{"formula": "MgZn4O5", "sg": "P3m1", "case": "O vacancy, site 1b at 1/3 2/3 0.82", "xc": "r²SCAN with HSE06 band edges", "remark": "further charges may be stable", "trap level Et − Ev (+2/0) [eV]": 1.54, "trap depth Ec − Et (+2/0) [eV]": 1.18}
{"formula": "cubic yttrium oxide", "sg": "Ia-3", "case": "Si–F defect pair (Si(Y)–F(O))", "xc": "r2SCAN", "trap level Et − Ev (+3/+2) [eV]": -0.19, "trap level Et − Ev (+2/0) [eV]": 3.56, "trap level Et − Ev (0/−1) [eV]": 4.24, "trap level Et − Ev (−1/−2) [eV]": 4.55}
{"formula": "IGZO (InGaZnO4)", "sg": "P2/m", "case": "Sn–Al defect pair (Sn(Ga)–Al(Zn)), atomically ordered alloy", "xc": "HSE06", "remark": "at or just beyond a band edge in HSE06", "trap level Et − Ev (+2/0) [eV]": 3.22, "trap depth Ec − Et (+2/0) [eV]": -0.23}
{"formula": "Al4SnO7", "sg": "Pmn21", "case": "Sn self-interstitial (Sn(i))", "xc": "r²SCAN with HSE06 band edges", "remark": "further charges may be stable", "trap level Et − Ev (+2/+1) [eV]": 1.93, "trap depth Ec − Et (+2/+1) [eV]": 2.74, "trap level Et − Ev (+1/0) [eV]": 2.97, "trap depth Ec − Et (+1/0) [eV]": 1.70}
{"formula": "RbIn5S8", "sg": "C2/m", "case": "In self-interstitial (In(i))", "xc": "r²SCAN with HSE06 band edges", "remark": "further charges may be stable", "trap level Et − Ev (+3/+1) [eV]": 1.67, "trap depth Ec − Et (+3/+1) [eV]": 0.66}
{"formula": "RbNdMo2O8", "sg": "Pbcn", "case": "Rb vacancy", "xc": "r²SCAN with HSE06 band edges", "remark": "further charges may be stable; 4f levels left out", "trap level Et − Ev (0/−1) [eV]": 1.28, "trap depth Ec − Et (0/−1) [eV]": 3.85}
{"formula": "RbZn2(HPO4)(PO4)", "sg": "P-1", "case": "Zn self-interstitial (Zn(i))", "xc": "DD-RSH-CAM", "remark": "further charges may be stable", "trap level Et − Ev (+2/0) [eV]": 5.27, "trap depth Ec − Et (+2/0) [eV]": 3.88}
{"formula": "coesite (silica)", "case": "B substituting for Si (B(Si)), Wyckoff position 8f (0.22, 0.41, 0.46)", "xc": "HSE06", "remark": "further charges may be stable", "trap level Et − Ev (0/−1) [eV]": 1.62, "trap depth Ec − Et (0/−1) [eV]": 6.08}
{"formula": "a-Hf16.67Si16.67O66.67", "case": "Re substituting for Hf (Re(Hf)), mean across sites", "xc": "HSE06", "remark": "this method failed its lab check; a learned potential made the glass", "trap level Et − Ev (0/−1) [eV]": 4.06, "trap depth Ec − Et (0/−1) [eV]": 1.88, "trap level Et − Ev (+2/0) [eV]": 2.49, "trap depth Ec − Et (+2/0) [eV]": 3.45}
{"formula": "K2Zn(H2P2O7)2·2H2O", "sg": "P-1", "case": "O vacancy (V(O)), 2i Wyckoff site with reduced coordinates (0.05, 0.21, 0.77)", "xc": "HSE06", "remark": "further charges may be stable", "trap level Et − Ev (+2/0) [eV]": 2.95, "trap depth Ec − Et (+2/0) [eV]": 4.18}
{"formula": "Ba2HfSe2S2", "sg": "I4/mmm", "case": "Hf-on-Ba antisite (Hf(Ba))", "xc": "HSE06", "remark": "further charges may be stable", "trap level Et − Ev (+2/+1) [eV]": 1.38, "trap depth Ec − Et (+2/+1) [eV]": 0.03, "trap level Et − Ev (+1/0) [eV]": 1.41, "trap depth Ec − Et (+1/0) [eV]": 0.00}
{"formula": "smithsonite (zinc carbonate)", "case": "Cu in an interstitial position (Cu(i))", "xc": "r²SCAN with HSE06 band edges", "trap level Et − Ev (+2/+1) [eV]": 1.20, "trap depth Ec − Et (+2/+1) [eV]": 4.63, "trap level Et − Ev (+1/0) [eV]": 4.57, "trap depth Ec − Et (+1/0) [eV]": 1.25, "trap level Et − Ev (0/−1) [eV]": 4.71, "trap depth Ec − Et (0/−1) [eV]": 1.12}
{"formula": "SrSc2(SeO3)4", "sg": "P-1", "case": "interstitial O", "xc": "HSE06", "remark": "further charges may be stable", "trap level Et − Ev (0/−2) [eV]": 3.38, "trap depth Ec − Et (0/−2) [eV]": 2.24}
{"formula": "indium nitride (InN)", "case": "In vacancy (V(In))", "xc": "r²SCAN with HSE06 band edges", "trap level Et − Ev (+2/+1) [eV]": 0.58, "trap depth Ec − Et (+2/+1) [eV]": 0.09, "trap level Et − Ev (+1/0) [eV]": 0.67, "trap depth Ec − Et (+1/0) [eV]": 0.00}
{"formula": "In2Se2S", "sg": "C2/m", "case": "S vacancy (V(S))", "xc": "r²SCAN+rVV10 with HSE06 band edges", "remark": "further charges may be stable; The perfect crystal gains by a distortion that a defect or a carrier set off in another calculation, so it is probably unstable at 0 K, and these numbers are for the undistorted form", "trap level Et − Ev (+2/0) [eV]": 0.96, "trap depth Ec − Et (+2/0) [eV]": 1.03}
{"formula": "YGaS3", "sg": "Ama2", "case": "Ni substituting for Ga (Ni(Ga))", "xc": "HSE06", "trap level Et − Ev (+1/0) [eV]": 0.00, "trap depth Ec − Et (+1/0) [eV]": 2.84, "trap level Et − Ev (0/−1) [eV]": 0.72, "trap depth Ec − Et (0/−1) [eV]": 2.12, "trap level Et − Ev (−1/−2) [eV]": 2.76, "trap depth Ec − Et (−1/−2) [eV]": 0.09}
{"formula": "CaBiO(CO3)F", "sg": "Pcca", "case": "O vacancy (V(O)), Wyckoff 4d, x = 0.25, y = 0, z = 0.0", "xc": "r²SCAN with HSE06 band edges", "remark": "further charges may be stable; The perfect crystal gains by a distortion that a defect or a carrier set off in another calculation, so it is probably unstable at 0 K, and these numbers are for the undistorted form", "trap level Et − Ev (+2/0) [eV]": 2.94, "trap depth Ec − Et (+2/0) [eV]": 1.10}
{"formula": "calcium magnesium silicide (CaMgSi)", "sg": "Pnma", "case": "La substituting for Ca (La(Ca))", "xc": "DD-RSH-CAM", "trap level Et − Ev (+1/0) [eV]": 0.19, "trap depth Ec − Et (+1/0) [eV]": 0.01}
{"formula": "fluoborite (Mg3(BO3)F3)", "case": "O vacancy (V(O))", "xc": "r²SCAN with HSE06 band edges", "remark": "further charges may be stable", "trap level Et − Ev (−1/−2) [eV]": 7.02, "trap depth Ec − Et (−1/−2) [eV]": 0.57}
{"formula": "monoclinic As2Se3", "sg": "P21/c", "case": "interstitial Ni", "xc": "r²SCAN+rVV10 with HSE06 band edges", "remark": "further charges may be stable", "trap level Et − Ev (+2/+1) [eV]": 0.49, "trap depth Ec − Et (+2/+1) [eV]": 1.51, "trap level Et − Ev (+1/0) [eV]": 0.73, "trap depth Ec − Et (+1/0) [eV]": 1.27}
{"formula": "SrTiSiO5", "sg": "C2/c", "case": "Nb substituting for Ti (Nb(Ti))", "xc": "r²SCAN with HSE06 band edges", "remark": "further charges may be stable", "trap level Et − Ev (+1/0) [eV]": 3.59}
{"formula": "magnesium thioaluminate (MgAl2S4)", "sg": "Pnma", "case": "Al-on-S antisite (Al(S)), direct coordinates 0.07 0.25 0.77, Wyckoff symbol 4c", "xc": "HSE06", "remark": "further charges may be stable", "trap level Et − Ev (+3/+2) [eV]": 1.93, "trap depth Ec − Et (+3/+2) [eV]": 2.13, "trap level Et − Ev (+2/+1) [eV]": 1.97, "trap depth Ec − Et (+2/+1) [eV]": 2.09, "trap level Et − Ev (+1/0) [eV]": 2.81, "trap depth Ec − Et (+1/0) [eV]": 1.25}
{"formula": "cadmium arsenate (Cd3(AsO4)2)", "sg": "P21/c", "case": "F substituting for O (F(O)), 4e site (0.12, 0.56, 0.11)", "xc": "HSE06", "trap level Et − Ev (+1/−1) [eV]": 3.06, "trap depth Ec − Et (+1/−1) [eV]": 0.44}
{"formula": "In3AsSe6", "sg": "P-1", "case": "Se-on-As antisite (Se(As))", "xc": "HSE06", "trap level Et − Ev (+1/0) [eV]": 0.68, "trap depth Ec − Et (+1/0) [eV]": 0.73, "trap level Et − Ev (0/−1) [eV]": 0.90, "trap depth Ec − Et (0/−1) [eV]": 0.51}